First-principles data

Crystal  Space group  Theory  Result
Sc₂TeSe₃  P1, no. 1  DFT-PBEsol  conventional cell volume 296.2 Å³; number of formula units Z 2
inverse Heusler Fe₂CoSi  F4̄3m, no. 216  DFT-PBEsol  conventional cell volume 169.4 Å³; number of formula units Z 4
ordered Ge₀.₃₇₅Si₀.₆₂₅  P4̄m2, no. 115  DFT-PBEsol  conventional cell volume (8 atoms) 167.5 Å³; volume per atom 20.94 Å³
Mg₁₄ZrCu  Amm2, no. 38  DFT-r2SCAN  conventional cell volume 689.3 Å³; number of atoms in the cell 32
CoVO₃  Cmcm, no. 63  PET-OMat-S (machine-learned potential)  conventional cell volume (20 atoms) 290.9 Å³
Bi₃O₄Cl  C2/c, no. 15  r2SCAN+rVV10  conventional cell volume (32 atoms) 592.6 Å³; volume per atom 18.52 Å³
Tl₃LaY₂Se₆  C2/m, no. 12  r2SCAN+rVV10  conventional cell volume (Z = 2) 710.2 Å³; volume per atom 29.59 Å³
SnGeO₃  P3̄1m, no. 162  DFT (LDA)  conventional cell volume 128.2 Å³; number of formula units Z 2
Ti2MoTe6  C2/m  r2SCAN+rVV10  conventional cell volume 496.1 Å³; number of atoms in the cell 18
Ti₂SnO₆  C222, no. 21  DFT-PBEsol  conventional cell volume (Z = 2) 375.1 Å³
Y3AlN  Pm-3m  DFT-r2SCAN  conventional cell volume (Z = 1) 108.5 Å³
Sc₃S₄  I4/mmm, no. 139  BEEF-vdW  conventional cell volume (14 atoms) 279.3 Å³
LiGa₂IBr₆  P2₁, no. 4  r2SCAN+rVV10  conventional cell volume 678.6 Å³; number of formula units Z 2
Sb₂TeSe₂  R3̄m, no. 166  vdW-DF-cx  conventional cell volume (hexagonal axes, 15 atoms) 422.9 Å³
NbReSe₄  Pm, no. 6  rVV10  conventional cell volume 129.7 Å³; number of atoms in the cell 6
SnTe₂  P3̄m1, no. 164  optB88-vdW  conventional cell volume 96.00 Å³; number of formula units Z 1
K₂NbO₃(OH)  Pm, no. 6  DFT-r2SCAN  conventional cell volume (Z = 2) 215.4 Å³
Ti₅Te₄  I4/m, no. 87  DFT-PBEsol  conventional cell volume 372.0 Å³; number of atoms in the cell 18
NiPtRh₂O₆  R3, no. 146  r2SCAN+U  conventional cell volume (hexagonal axes, 30 atoms) 317.1 Å³; volume per atom 10.57 Å³
CsSr₂BiO₅  Immm, no. 71  LAK  conventional cell volume 326.7 Å³; number of formula units Z 2
Rh₆Cu₃SnSi₂  Immm, no. 71  DFT-PBEsol  conventional cell volume (24 atoms) 312.6 Å³
Sr₂SnSiN₄  P2₁, no. 4  HSEsol  conventional cell volume 231.4 Å³; number of formula units Z 2
C₄H₇BrINSe₂  Cc, no. 9  DFT-r2SCAN  conventional cell volume 982.6 Å³; number of atoms in the cell 64
MnAu₄  I4/m, no. 87  BEEF-vdW  conventional cell volume (10 atoms) 179.7 Å³